DFT results

We ran r2SCAN on CaIrBO5 [P-1] and found that its logarithmic derivative of the magnetic moment with respect to volume is 0.91.